DFT results

formula  symmetry  method  result
La-Sc-Cu compound LaScCu3  Cmcm, no. 63  DFT-r2SCAN  C44 16.1 GPa; C55 29.1 GPa; C66 16.6 GPa
Nb-Mn-Fe compound Nb4Mn3Fe  Pmmm, no. 47  DFT-r2SCAN  C44 113 GPa; C55 70.1 GPa; C66 70.7 GPa
rubidium hafnium oxide (Rb4HfO4)  P-1, no. 2  DFT-r2SCAN  C45 -0.3 GPa; C46 0.9 GPa; C56 -0.6 GPa
scandium vanadium oxide (Sc2VO5)  Pna2_1, no. 33  r2SCAN+U  C44 88.2 GPa; C55 110 GPa; C66 78.9 GPa
C12H14N4  P-1  r2SCAN+rVV10  C45 4.2 GPa; C46 3.1 GPa; C56 6.2 GPa
Ag-Au-In compound Ag4Au3In2  C2/m, no. 12  DFT-r2SCAN  C44 43.3 GPa; C55 23.9 GPa; C66 34.9 GPa; C15 4.7 GPa; C25 7.7 GPa; C35 -10.6 GPa
Pb(SCN)Cl  Pnma, no. 62  DFT-r2SCAN  C11 72.7 GPa; C12 25.9 GPa; C13 20.2 GPa; C22 47.4 GPa; C23 22.4 GPa; C33 36.4 GPa
NbO(AsO4)  Pna21  DFT-r2SCAN  C44 67.7 GPa; C55 30.0 GPa; C66 21.5 GPa
Ti4Mn2In5  P2/m  DFT-r2SCAN  C44 60.2 GPa; C55 46.7 GPa; C66 63.9 GPa; C15 -18.1 GPa; C25 6.3 GPa; C35 -0.5 GPa
Mn3Ti3Sb2O16  P1  r2SCAN+U  C24 -4.7 GPa; C25 0.8 GPa; C26 7.8 GPa; C34 -1.9 GPa; C35 7.1 GPa; C36 2.1 GPa
CaFe2(SeO3)4  P1, no. 1  r2SCAN+U  C11 128 GPa; C12 37.5 GPa; C13 45.9 GPa; C22 81.9 GPa; C23 37.3 GPa; C33 102 GPa
MgScO(BO3)  Pnma  DFT-r2SCAN  C44 52.0 GPa; C55 112 GPa; C66 44.1 GPa